[r²SCAN+rVV10] C₆H₅Br₃Se (C2/c): CBM effective mass = 0.64 m_e
[r²SCAN shifted to the HSE06 gap] CsO₆PuW (Imma): calculated offset of the absorption onset above the band gap = 0.21 eV, threshold energy for direct absorption of 10 per micrometer = 3.01 eV, absorption coefficient at 589 nm from direct transitions = 0.00 per μm, ideal solar conversion efficiency of a 0.5 micron thick PV cell without phonon-assisted absorption = 11.1 %
[HISS] Al₅BiP₃Sb (R3m), shear strain of +3.6% between the [11̄00] and [0001] directions (remark: doubtful): calculated direct band gap = 0.903 eV
[r²SCAN] NO₂SiY (Cmcm): stiffness matrix element C11 = 192 GPa, stiffness matrix element C12 = 61.5 GPa, stiffness matrix element C13 = 122 GPa, stiffness matrix element C22 = 210 GPa, stiffness matrix element C23 = 120 GPa, stiffness matrix element C33 = 289 GPa
[r²SCAN+U+rVV10] nickel molybdate (P1̄), (001) surface (remark: about 1.1 eV more on a face of like energy): surface semilocal IP = 6.70 eV, surface semilocal EA = 3.92 eV
[r²SCAN] BaCdGa₄O₈ (Imm2): electron DOS effective mass = 0.31 m_e, conduction-band effective DOS at 300 K = 4.4e+18 cm^-3, spacing of the two lowest CBs = 3.78 eV, hole effective mass = 2.3 m_e, m*_DOS,h = 4.6 m_e, effective density of states for holes at T = 300 K = 2.5e+20 cm^-3
[SOGGA11] AlCaIr₂Zr (I4̄m2): lowest q = 0 optical phonon frequency ν_opt (minus sign if imaginary) = 103.5 cm^-1
[r²SCAN+D3(BJ)-ATM+SOC] BaSr2Mg3O6 (C2), +1.5% shear strain between [100] and [010]: hole effective mass (harmonic mean over directions) = 2.908 m_e